First-principles data

Q: What does PBEsol give for CdCePd (P$\bar{6}$2m)?
A: The conventional cell volume is 195.7 Å³, the number of formula units Z is 3 and the volume per atom is 21.75 Å³.

Q: What does r2SCAN give for LaHfN$_{2}$ (R$\bar{3}$m)?
A: The volume of the conventional unit cell (hexagonal axes) is 171.7 Å³, the number of formula units Z is 3 and the volume per atom is 14.31 Å³.

Q: What does rev-vdW-DF2 give for AlSiS3 (P-31m)?
A: The volume of the conventional unit cell (10 atoms) is 194.7 Å³.

Task: estimate the PBEsol result for ScRu$_{2}$Bi (Fm$\bar{3}$m).
Answer: cell volume V 265.4 Å³, number of formula units Z 4 and volume per atom 16.59 Å³

Task: estimate the LDA result for CaYPTe (R3m).
Answer: unit cell volume (hexagonal axes) 307.1 Å³ and number of formula units Z 3

Task: estimate the r2SCANh result for olivine-type Tm$_{2}$ZnS$_{4}$.
Answer: unit-cell volume 643.7 Å³ and number of formula units Z 4

Task: estimate the r2SCAN+rVV10 result for CsYCdS3 (Cmcm).
Answer: unit cell volume (Z = 4) 676.1 Å³

Q: What does r2SCAN give for NaInSn$_{6}$ (Fm$\bar{3}$m)?
A: The cell volume V (32 atoms) is 855.7 Å³.

Task: estimate the HSE06 result for Sr4AsSbBr2 (P2/m).
Answer: unit cell volume (8 atoms) 283.5 Å³

Q: What does PBEsol give for TiVC$_{2}$ (P4/mmm)?
A: The cell volume is 37.09 Å³ and the number of formula units Z is 1.

Task: estimate the r2SCAN result for Eu$_{2}$(CN$_{2}$)Cl$_{2}$ (C2/m).
Answer: unit cell volume (14 atoms) 287.0 Å³ and volume per atom 20.50 Å³

Q: What does r2SCAN give for Bi$_{10}$O$_{12}$(SeO$_{4}$)$_{3}$ (C2)?
A: The cell volume V is 1146 Å³ and the number of formula units Z is 2.

Task: estimate the r2SCAN result for ZnAlAsS (R3m).
Answer: unit cell volume (hexagonal axes) 255.4 Å³ and number of atoms in the cell 12

Q: What does r2SCAN give for BiScO$_{4}$ (I4$_{1}$/a)?
A: The unit cell volume is 1565 Å³, the number of atoms in the cell is 96 and the volume per atom is 16.30 Å³.

Q: What does HSE06 give for Ta$_{4}$NbW (Amm2)?
A: The unit cell volume (Z = 2) is 211.5 Å³.

Task: estimate the optB88-vdW result for Pt$_{2}$SSe$_{2}$Te (P3m1).
Answer: cell volume 134.5 Å³ and number of formula units Z 1

Q: What does r2SCAN give for Sr4IrZn3 (Pmm2)?
A: The unit-cell volume is 236.1 Å³, the number of formula units Z is 1 and the volume per atom is 29.51 Å³.

Q: What does r2SCAN give for ScTa$_{3}$O$_{6}$ (P6$_{3}$/mcm)?
A: The volume of the unit cell is 236.0 Å³, the number of atoms in the cell is 20 and the volume per atom is 11.80 Å³.

Task: estimate the r2SCAN+U result for Cu2FeV3(PO4)6 (P1).
Answer: volume of the unit cell 429.5 Å³ and number of formula units Z 1

Task: estimate the PBEsol result for YSe (Immm).
Answer: unit cell volume (4 atoms) 92.16 Å³

Q: What does HSE06 give for TaNb2MoAs4 (P1)?
A: The cell volume (Z = 1) is 134.6 Å³.

Task: estimate the vdW-DF3-opt2 result for scheelite HfGeO$_{4}$.
Answer: unit cell volume (Z = 4) 249.6 Å³ and volume per atom 10.40 Å³

Q: What does r2SCAN give for ThNiSi$_{2}$ (Cmcm)?
A: The unit-cell volume is 277.0 Å³ and the number of formula units Z is 4.

Task: estimate the HSE06 result for AlPt$_{2}$Si$_{2}$ (C2/m).
Answer: conventional cell volume (10 atoms) 160.0 Å³

Task: estimate the Hartree-Fock result for Cu$_{2}$TlBSe$_{4}$ (I$\bar{4}$) (remark: doubtful: it relaxed to a cell whose proportions differ from the given one's by over 8%).
Answer: cell volume 381.5 Å³ and number of formula units Z 2

Task: estimate the r2SCAN+D4 result for ordered BSe$_{0.5}$S$_{0.5}$ (P$\bar{3}$m1).
Answer: unit-cell volume 120.4 Å³, number of atoms in the cell 8 and volume per atom 15.05 Å³

Task: estimate the r2SCAN+rVV10 result for ordered Ga$_{0.2}$Al$_{0.8}$P (R3m).
Answer: volume of the unit cell (hexagonal axes) 611.4 Å³ and number of atoms in the cell 30

Task: estimate the r2SCAN result for Sr$_{5}$Ge$_{2}$N$_{6}$ (C2/c).
Answer: cell volume 908.4 Å³, number of atoms in the cell 52 and volume per atom 17.47 Å³

Task: estimate the r2SCAN+rVV10 result for Cs$_{2}$SnBr$_{4}$I$_{2}$ (I4/mmm).
Answer: conventional cell volume 681.5 Å³ and number of atoms in the cell 18

Task: estimate the LDA result for hexagonal delafossite CuScO$_{2}$.
Answer: conventional cell volume (Z = 2) 97.15 Å³

Task: estimate the PBE result for NaGa2Ge2 (I4/mmm).
Answer: unit cell volume 219.2 Å³ and number of formula units Z 2

Task: estimate the r2SCAN result for YAlO$_{3}$ (Cmcm).
Answer: cell volume V (60 atoms) 768.0 Å³ and volume per atom 12.80 Å³